DFT results

ZrSi2N4 in Pbca by r2SCAN meta-GGA -> magnetic moment 0.00 μB/formula unit
Zn3V9O16 in C2 by r2SCAN+U -> magnetic moment 0.00 μB/formula unit
KTaV2O8 in P-3m1 by r2SCAN meta-GGA -> magnetic moment 0.00 μB/formula unit
NaVO2 in C2/m by DFT-LDA -> magnetic moment 0.00 μB/formula unit
Ba3Ga2C12 in P-6m2 by r2SCAN+rVV10 -> magnetic moment 0.00 μB/formula unit
TiCrSe2 in P-3m1 by DFT (PBE) (remark: other calculations of this phase find no net moment) -> magnetic moment 3.84 μB/formula unit
CaMgZn in Pnma by DFT (PBEsol) -> magnetic moment 0.00 μB/formula unit
Na3LiO2 in P42/mnm by r2SCAN meta-GGA -> magnetic moment 0.00 μB/formula unit
Ba2RuO3 in Immm by r2SCAN+rVV10 -> magnetic moment 0.00 μB/formula unit
BiPtTe in P213 by r2SCAN meta-GGA -> magnetic moment 0.00 μB/formula unit
Tl2Cu9Se6 in P21/m by r2SCAN meta-GGA -> magnetic moment 0.00 μB/formula unit
In7Ge2 in P-31m by r2SCAN meta-GGA -> magnetic moment 0.00 μB/formula unit